Calculated properties

Task: estimate the r2SCAN+rVV10 result for a-Ti0.5Hf0.33Al0.17O1.915 (remark: a learned potential made the glass).
Answer: ρ 5.91 g/cc

Task: estimate the r2SCAN result for ScZrIn3 (No. 14).
Answer: product of resistivity and electron mean free path along the least favourable axis 39.5 ×10⁻¹⁶ Ω m²

Task: estimate the r2SCAN result for NbVW2 (No. 71).
Answer: product of resistivity and electron mean free path along the least favourable axis 7.60 ×10⁻¹⁶ Ω m²

Task: estimate the G0W0@r2SCAN result for rhombohedral K2Sn2O3.
Answer: bandgap calculated with G0W0 2.51 eV

Q: What does r2SCAN give for PdAu2Be3 (No. 99)?
A: The theoretical bandgap is 0.0 eV.

Task: estimate the r2SCAN+rVV10 result for MgSb2F12 (No. 2).
Answer: mean net atomic charge of Mg from Bader analysis 1.81 e, mean net atomic charge of Sb from Bader analysis 3.41 e and mean net atomic charge of F from Bader analysis -0.72 e

Task: estimate the r2SCAN+rVV10 result for a-Si0.83B0.17OxNy (N/(N+O) = 0.6) (remark: a learned potential made the glass; the cells have voids).
Answer: harmonic specific heat at 100 K 0.191 J/g·K, harmonic specific heat at 150 K 0.344 J/g·K, harmonic specific heat at 200 K 0.486 J/g·K, harmonic specific heat at 250 K 0.611 J/g·K, harmonic specific heat at room temperature 0.718 J/g·K and harmonic specific heat at 400 K 0.883 J/g·K

Q: What does r2SCAN give for ZrSiAs (No. 62)?
A: The L* value is 74, the a* coordinate in CIELAB color space is 1, the b* (CIELAB color) is -2 and the C* is 2.

Q: What does r2SCAN+rVV10 give for Y6GaTe3Se2 (C2/m)?
A: The wavelength of the reflectance dip is 420 nm and the dip reflectance is 25 %.

Q: What does PBEsol give for SrCaCo4Ga4 (No. 22) ((1+1) SL)?
A: The E_f is -0.2 eV atom⁻¹.

Q: What does PET-MAD-S 1.6 (machine-learned potential) give for LaScN2 (No. 160)?
A: The E_f is -1.8 eV atom⁻¹.

Q: What does r2SCAN+rVV10 give for a hexagonal Be(0001)/TiSi2(001) [Fddd] junction?
A: The ideal work of separation is 2.80 J/m^2, the shortest film–substrate distance is 2.20 Å and the work function of the film minus that of the substrate is 1.68 eV.

Task: estimate the r2SCAN+U result for hexagonal perovskite RbNiCl3.
Answer: vibrational free energy at 50 K 26 meV/atom, vibrational free energy at 100 K 20 meV/atom, vibrational free energy at 200 K -4 meV/atom, vibrational free energy at 298 K -39 meV/atom, vibrational free energy at 600 K -191 meV/atom and vibrational free energy at 1000 K -451 meV/atom

Q: What does r2SCAN+rVV10 give for a tetragonal InGaAs2(100) [zincblende (110)]/tetragonal CuInSe2(110) junction?
A: The work of separation W_sep is 1.27 J/m^2, the shortest cross-interface distance d_min is 2.35 Å and the dipole at the interface is -0.31 eV.

Task: estimate the rev-vdW-DF2 result for Ga4NAs2Sb (No. 82) (remark: doubtful: it includes the strain energy of another functional's geometry).
Answer: E_f -0.2 eV atom⁻¹

Task: estimate the r2SCAN result for MnTh3N6 (No. 36).
Answer: NN Mn–N separation 1.72 Å and NN Th–N separation 2.28 Å

Task: estimate the r2SCAN+rVV10 result for La4P3Cl (No. 65).
Answer: volume 27 Å^3/atom

Task: estimate the PBEsol+DMFT result for HfPd2Te6 (R-3).
Answer: maximum PM-phase persistent d-shell moment 0.030 μB, largest instantaneous d-electron local moment 0.828 μB and QP mass enhancement 1.016

Q: What does r2SCAN give for ScZr2Cu2 (No. 127)?
A: The wavelength of the reflectance dip is 430 nm and the dip reflectance is 35 %.

Q: What does LDA give for UGeSe (No. 139) (uniaxial [001] strain of +1.5%, laterally clamped)?
A: The density of electronic states g(E) within roughly 0.2 eV on either side of the Fermi level is 1.857 states/eV per atom, the spin polarisation near the Fermi level is 72.53 % and the largest atomic spin magnetic moment is 1.630 μB.
When unstrained UGeSe (UGeTe type, I4/mmm) is measured, the ordered moment is 0.3 μB (for U).

Task: estimate the r2SCAN result for Co3Sn5Ge (C2/m).
Answer: 3d-projected electron count per Co site in the occupied bands 8.0, cobalt 3d band centre (filled states only, Fermi level at zero) -2.19 eV, 5s-projected electron count per Sn site in the occupied bands 1.6, tin 5s band centre (filled states only, Fermi level at zero) -7.39 eV, 5p-projected electron count per Sn site in the occupied bands 2.5 and tin 5p band centre (filled states only, Fermi level at zero) -3.35 eV

Q: What does r2SCAN give for Ca2Pd5Pt5 (No. 47)?
A: The Pt–Pt nearest-neighbor distance is 2.64 Å, the NN Pd–Pt separation is 2.66 Å and the NN Ca–Pd separation is 3.05 Å.

Task: estimate the r2SCAN result for NdTmS3 (No. 11).
Answer: B/G ratio 2.01, longitudinal sound velocity 4.82 km s⁻¹, shear wave velocity 2.64 km s⁻¹, mean sound velocity vm 2.94 km s⁻¹, Debye temperature TD 309 K and minimum lattice thermal conductivity κ_min 0.70 W/(m K)

Q: What does r2SCAN+rVV10 give for the (10-11) facet of Tl2Pb(SeO4)2 (No. 166) (terminated by half a plane of Pb over Tl, from the bulk band edges)?
A: The surface ionization energy is 6.3 eV.

Task: estimate the rev-vdW-DF2 result for HfNi4 (No. 87).
Answer: density of electronic states g(E) within roughly 0.2 eV on either side of the Fermi level 1.090 states/eV per atom

Q: What does r2SCAN give for V2Ni6Ir (No. 12)?
A: The zz component of the V electric-field-gradient tensor in its principal axis system is 0.48 ×10²¹ V/m², the ηQ(V) is 0.88, the V quadrupolar coupling constant CQ (absolute value) is 0.608 MHz and the highest V NQR frequency is 0.119 MHz.

Task: estimate the r2SCAN result for Cd4SnSe3Te2 (No. 160) (using the Pb4SnSe3Te2 cell parameters).
Answer: average nearest-neighbor distance 2.779 Å and average nearest-neighbor distance at the 6-coordinate Cd site 3.204 Å

Q: What does r2SCAN give for LaAg3P2S8 (No. 15)?
A: The n-type DOS effective mass is 1.8 m0, the 300 K effective density of conduction-band states NC is 5.9e+19 cm^-3, the spacing of the two lowest CBs is 0.00 eV, the mh* is 5.5 m0, the density of states effective mass of holes is 8.6 m0 and the effective density of states in the valence band at room temperature is 6.4e+20 cm^-3.

Q: What does r2SCAN with HSE06 band edges give for As on the O site in rutile (TiO2) (remark: further charges may be stable)?
A: The ZPL energy for hole capture by the -1 charge state is 2.47 eV, the E_rel (h⁺ capture at q = -1) is 0.90 eV, the avg. phonon energy (h⁺ capture at q = -1) is 42 meV, the lower bound to the Huang-Rhys S factor for hole capture at a centre in charge state -1 is 21.5, the classical hole capture barrier (q = -1) is 0.69 eV and the Eem (radiative h⁺ capture, initial charge -1) is 1.58 eV.

Task: estimate the r2SCAN result for Au3Zn2Al2 (No. 12).
Answer: plasma frequency 7.15 eV, root mean square (RMS) electron velocity on the Fermi surface 10.7 ×10⁵ m/s, electrical resistivity times electron MFP 10.8 ×10⁻¹⁶ Ω m², lowest free-carrier plasma energy 6.48 eV, ωp,max 8.00 eV and resistivity × MFP along the best axis 8.94 ×10⁻¹⁶ Ω m²

Task: estimate the B3LYP result for blythite (Mn5Si3O12).
Answer: isotropic shear modulus 56.1 GPa, isotropic modulus of elasticity E 148 GPa and isotropic Poisson's ratio 0.320

Q: What does r2SCAN with spin–orbit coupling give for CaGaSn (P63/mmc) (remark: The undoped crystal's own electrons and holes change the coefficient by 10 μV/K or more up to 10²⁰ per cm³ at 300 K, up to 10²⁰ at 600 K and up to 10²¹ at 900 K, and the second set's often at heavier doping and lower temperature too. Those values, of which some even have their sign reversed, hang on the overlap, and on giving electrons and holes the same relaxation time. r2SCAN can close a real gap. HSE06 gives these bands no gap)?
A: The intrinsic conductivity per unit relaxation time (σ/τ) at T = 600 K is 61 ×10¹⁸ per Ω m s and the intrinsic conductivity per unit relaxation time (σ/τ) at T = 900 K is 63 ×10¹⁸ per Ω m s.